{"formula": "CdZnSr4P2As2", "sg": "Pm", "xc": "DFT-LDA", "unit-cell volume [Å³]": 269.7, "number of atoms in the cell": 10}
{"formula": "chalcopyrite zinc germanium arsenide", "sg": "I-42d", "xc": "DFT-LDA", "unit cell volume [Å³]": 352.5, "number of formula units Z": 4, "volume per atom [Å³]": 22.03}
{"formula": "SnTeO4", "sg": "Pna21", "xc": "r²SCAN+rVV10", "conventional cell volume (Z = 4) [Å³]": 302.6}
{"formula": "MgTaCo2", "sg": "Fm-3m", "xc": "PET-OMat-S (machine-learned potential)", "unit cell volume [Å³]": 218.4, "number of atoms in the cell": 16}
{"formula": "Co3Mn", "sg": "R-3m", "xc": "MACE-MPA-0 (machine-learned potential)", "conventional cell volume (hexagonal axes, 36 atoms) [Å³]": 402.2, "volume per atom [Å³]": 11.17}
{"formula": "ScAlO3", "sg": "Pm-3m", "xc": "DFT (PBE)", "cell volume [Å³]": 48.38, "number of formula units Z": 1}
{"formula": "rorisite (CaFCl)", "sg": "P4/nmm", "xc": "HSE06 hybrid DFT", "unit cell volume (6 atoms) [Å³]": 104.4, "volume per atom [Å³]": 17.40}
{"formula": "CaBaSiO4", "sg": "P3m1", "xc": "r2SCAN meta-GGA", "unit-cell volume (Z = 2) [Å³]": 203.8}
{"formula": "tetragonal PbTiO3", "sg": "P4mm", "xc": "rev-vdW-DF2", "cell volume (Z = 1) [Å³]": 64.02}
{"formula": "In3HgZn2Ba6", "sg": "Immm", "xc": "HSE06 hybrid DFT", "cell volume (24 atoms) [Å³]": 902.7, "volume per atom [Å³]": 37.61}
{"formula": "zircon-type samarium vanadate", "xc": "HSE06 hybrid DFT", "volume of the unit cell (Z = 4) [Å³]": 335.8}
{"formula": "ZnHf2N", "sg": "Cmcm", "xc": "r2SCAN meta-GGA", "conventional cell volume (16 atoms) [Å³]": 239.4}
{"formula": "Nb2TiBa3O9", "sg": "P-3m1", "xc": "SevenNet-l3i5 (machine-learned potential)", "unit cell volume (Z = 1) [Å³]": 209.4, "volume per atom [Å³]": 13.96}
{"formula": "BaCa2F6", "sg": "Immm", "xc": "HSE06 hybrid DFT", "volume of the unit cell [Å³]": 281.9, "number of atoms in the cell": 18}
{"formula": "Co2Pt3", "sg": "Cmmm", "xc": "r2SCAN meta-GGA", "conventional cell volume [Å³]": 137.7, "number of atoms in the cell": 10}
{"formula": "ScAgP2S6", "sg": "P-31c", "xc": "r²SCAN+D4", "volume of the conventional unit cell (Z = 2) [Å³]": 427.2}